First-principles data

HSE06 with spin-orbit coupling where it matters, at 300 K gives ordered In0.5Al0.5Te (I4/mcm, no. 140) a density-of-states mass of the electrons in HSE06 of 0.41 mₑ.